crystal	space group	theory	result
tetragonal NiAu3	P4/mmm	r²SCAN	worst-axis ρ_0λ 41.1 ×10⁻¹⁶ Ω m²
orthorhombic SrAg2ZnIn	Imm2	r²SCAN	worst-axis ρ_0λ 20.5 ×10⁻¹⁶ Ω m²
Ba4GdMn3O12	R-3m	r2SCAN+U	worst-axis ρ_0λ 154 ×10⁻¹⁶ Ω m²; transport spin polarization 99 %
tetragonal Pd5AuAs	P4/mmm	r²SCAN	worst-axis ρ_0λ 16.7 ×10⁻¹⁶ Ω m²
orthorhombic CrMn3N	Pmn2_1	r²SCAN	worst-axis ρ_0λ 27.3 ×10⁻¹⁶ Ω m²; transport spin polarization 16 %
orthorhombic Ta2Fe7	Fmmm	r²SCAN	worst-axis ρ_0λ 29.9 ×10⁻¹⁶ Ω m²; transport spin polarization 51 %
orthorhombic Zr2Zn2Ga	Cmmm	r²SCAN	worst-axis ρ_0λ 23.1 ×10⁻¹⁶ Ω m²
orthorhombic CaPt5Sn2	Immm	r²SCAN	worst-axis ρ_0λ 41.7 ×10⁻¹⁶ Ω m²
hexagonal TbPtP	P-6m2	r²SCAN	worst-axis ρ_0λ 19.5 ×10⁻¹⁶ Ω m²
monoclinic Ti8CuBi2	C2/m	r²SCAN	worst-axis ρ_0λ 49.7 ×10⁻¹⁶ Ω m²
monoclinic Mg2CuAgBi2	Pm	r²SCAN	worst-axis ρ_0λ 48.8 ×10⁻¹⁶ Ω m²
orthorhombic Sc3Ga4	Immm	r²SCAN	worst-axis ρ_0λ 60.3 ×10⁻¹⁶ Ω m²
orthorhombic Zr2Be2Tl	Cmmm	r²SCAN	worst-axis ρ_0λ 28.6 ×10⁻¹⁶ Ω m²
trigonal Sr3Cu4As4	P-3m1	r²SCAN	worst-axis ρ_0λ 661 ×10⁻¹⁶ Ω m²
orthorhombic Ti12In3Sn	Pmmm	r²SCAN	worst-axis ρ_0λ 19.4 ×10⁻¹⁶ Ω m²; transport spin polarization -12 %
orthorhombic Fe2Si	Cmcm	r²SCAN	worst-axis ρ_0λ 8.91 ×10⁻¹⁶ Ω m²; transport spin polarization 46 %
monoclinic BaPt2As2	P2_1/m	r²SCAN	worst-axis ρ_0λ 51.8 ×10⁻¹⁶ Ω m²
monoclinic PtAuSe4	C2/m	r2SCAN+rVV10	worst-axis ρ_0λ 47.7 ×10⁻¹⁶ Ω m²
rhombohedral Ag8BiSe6	R-3	r²SCAN	worst-axis ρ_0λ 66.0 ×10⁻¹⁶ Ω m²
Ni9SnSi2	P4/mmm	r²SCAN	worst-axis ρ_0λ 43.5 ×10⁻¹⁶ Ω m²; transport spin polarization 14 %
rhombohedral Te	R-3m	r2SCAN+rVV10	worst-axis ρ_0λ 7.24 ×10⁻¹⁶ Ω m²
monoclinic La2Y3Ni2	C2/m	r²SCAN	worst-axis ρ_0λ 26.5 ×10⁻¹⁶ Ω m²; transport spin polarization 7 %
trigonal MnSbTe	P3m1	r2SCAN+rVV10	worst-axis ρ_0λ 35.1 ×10⁻¹⁶ Ω m²
tetragonal V3CrMn4	P4/mmm	r²SCAN	worst-axis ρ_0λ 14.3 ×10⁻¹⁶ Ω m²; transport spin polarization 90 %